Computed values

## Li$_{2}$TiHf (P4mm, No. 99)
r²SCAN results
basal-plane ρ$_{e}$-ph at 300 K: 38.76 μΩ cm
phonon-limited resistivity along the c axis at 300 K: 37.13 μΩ cm
e-ph coupling constant: 0.440
electron mean free path (EMFP) at 300 K: 5.381 nm

## Hf3CN2 (I4/mmm)
r²SCAN results
basal-plane ρ$_{e}$-ph at 300 K: 11.23 μΩ cm
phonon-limited resistivity along the c axis at 300 K: 21.36 μΩ cm
e-ph coupling constant: 0.492
electron mean free path (EMFP) at 300 K: 8.717 nm

## WTiSi (I4mm, No. 107)
GGA-PBEsol results
basal-plane ρ$_{e}$-ph at 300 K: 35.79 μΩ cm
phonon-limited resistivity along the c axis at 300 K: 24.67 μΩ cm
e-ph coupling constant: 0.352
electron mean free path (EMFP) at 300 K: 5.182 nm

## ZnZr$_{3}$ (I4/mmm, No. 139)
GGA-PBEsol results
basal-plane ρ$_{e}$-ph at 300 K: 36.80 μΩ cm
phonon-limited resistivity along the c axis at 300 K: 44.22 μΩ cm
e-ph coupling constant: 0.330
electron mean free path (EMFP) at 300 K: 5.432 nm

## ZrTa$_{2}$N$_{3}$ (P6$_{3}$/mmc, No. 194), same cell size and shape as Ta$_{2}$NbN$_{3}$
GGA-PBEsol results
basal-plane ρ$_{e}$-ph at 300 K: 12.82 μΩ cm
phonon-limited resistivity along the c axis at 300 K: 42.74 μΩ cm
e-ph coupling constant: 0.419
electron mean free path (EMFP) at 300 K: 8.391 nm

## TaZrN2 (P-62m), on the lattice of TaNbN2
r²SCAN results
basal-plane ρ$_{e}$-ph at 300 K: 18.39 μΩ cm
phonon-limited resistivity along the c axis at 300 K: 35.22 μΩ cm
e-ph coupling constant: 0.433
electron mean free path (EMFP) at 300 K: 5.352 nm